Task: estimate the r2SCAN meta-GGA result for tetragonal Cu₂NiPd (#123).
Answer: convex hull distance ΔE_hull 88 meV per atom, cohesive energy Ec 4.13 eV per atom, DOS(EF) 0.63 per eV per atom, bare electronic specific heat coefficient γ 5.92 mJ/(mol K²) and density 9.95 g/cm3

Q: What does r2SCAN meta-GGA give for hexagonal InLaY (#194)?
A: The convex hull distance ΔE_hull is 26 meV per atom, the cohesive energy Ec is 3.96 eV per atom, the DOS(EF) is 0.94 per eV per atom, the bare electronic specific heat coefficient γ is 6.66 mJ/(mol K²) and the density is 6.18 g/cm3.

Task: estimate the r2SCAN meta-GGA result for MgRu2As2 (I4/mmm).
Answer: convex hull distance ΔE_hull 96 meV per atom, cohesive energy Ec 4.36 eV per atom, DOS(EF) 0.32 per eV per atom, bare electronic specific heat coefficient γ 3.75 mJ/(mol K²) and density 7.36 g/cm3

Task: estimate the r2SCAN meta-GGA result for tetragonal Ga₄MnNi₃Y₂ (#115).
Answer: convex hull distance ΔE_hull 64 meV per atom, cohesive energy Ec 4.24 eV per atom, DOS(EF) 0.61 per eV per atom, bare electronic specific heat coefficient γ 14.5 mJ/(mol K²) and density 6.90 g/cm3